Computed values

hybrid DFT (HSE06) predicts that Ti(i) in amorphous O-Ga (40 at.% Ga, balance O) (mean value for the sites sampled) (remark: this method failed its lab check; a learned potential made the glass; only 1 of 6 sites gave a value) has an effective correlation energy U (charge +1) of 0.64 eV.

hybrid DFT (HSE06) predicts that Cu on Hf's site in amorphous HfAl2O5 (mean over sites) (remark: this method failed its lab check; a learned potential made the glass; only 1 of 6 sites gave a value) has an effective correlation energy U (charge -1) of 1.20 eV.

hybrid DFT (HSE06) gives Ni(Al) in amorphous Al-N (50 at.% N, balance Al) (mean value for the sites sampled) (remark: this method failed its lab check in oxides; a learned potential made the glass; only 2 of 6 sites gave a value) an effective correlation energy U (charge 0) of 0.98 eV.

hybrid DFT (HSE06) gives F(O) in amorphous O-Te (33.3 at.% Te, balance O) (mean value for the sites sampled) (remark: this method failed its lab check; a learned potential made the glass; only 3 of 6 sites gave a value) an effective correlation energy U (charge 0) of -1.00 eV.

hybrid DFT (HSE06) predicts that Au(i) in amorphous O-Zr (33.3 at.% Zr, balance O) (mean value for the sites sampled) (remark: this method failed its lab check; a learned potential made the glass) has an effective correlation energy U (charge +2) of -0.56 eV, an effective correlation energy U (charge +1) of 2.70 eV and an effective correlation energy U (charge 0) of -0.87 eV.